Simulation summary

At the r2SCAN level, PbTa3(PO4)6 [R3] shows a saturation magnetisation μ_0M_s of 0.024 T. At the r2SCAN level, EuCrO4 [I4_1/amd] shows an interband contribution to ε2 at 3 eV of 1.2 and an interband contribution to ε2 at 5 eV of 3.4.